First-principles data

Formula	Space group	Functional	Perceptual lightness L*	CIE a*	b* coordinate in CIELAB colour space	CIELAB chroma
CoAl2	P4/mmm	r2SCAN	62	1	-6	6
SrPd4Au8	I4/mmm	r2SCAN	77	0.00	3	3
FePt3	I4/mmm	r2SCAN	85	1	0.00	1
Cs2Pb2PaS6	C2/m	r2SCAN+rVV10	52	-1	-7	7
ScMg4Pt15	P4/mmm	r2SCAN	84	-4	-2	5
Fe2TiGa	Fm-3m	r2SCAN	78	2	6	6
La2PdSi	P21/m	r2SCAN	75	0.00	3	4
NdRh2P2	P4/nmm	r2SCAN	74	3	4	5
SrAu2Zn2	I4/mmm	r2SCAN	87	1	-2	2
VMnFe2	P4/mmm	r2SCAN	81	-3	2	3
Sr2MgIn4Ga3	P-4m2	r2SCAN	83	1	0.00	1
EuZrAs2	R-3m	r2SCAN	70	-3	8	8
CaNi6P4	P-6m2	r2SCAN	72	4	1	5
PdBiAs2	C2/m	r2SCAN	80	0.00	-1	1
SrCu2Sn2	I4/mmm	r2SCAN	72	-1	-8	8
ScMgNi4	F-43m	r2SCAN	81	0.00	11	11
Sr2Ag2Ge	C2/c	r2SCAN	79	-2	3	3
MgNiZn	Imma	r2SCAN	77	6	-4	7
ZrNb2B4	Immm	r2SCAN	77	2	4	4
EuCrAmSnO6	F-43m	r2SCAN+U	46	-1	-3	3
Sc3Mo4	I4/mmm	r2SCAN	79	-1	0.00	1
CuAuZn2	Pmmn	r2SCAN	90	-3	28	28
Ra2YIrO6	Fm-3m	r2SCAN	52	-5	-2	5
Ba2Sb2As	Immm	r2SCAN+rVV10	77	1	4	4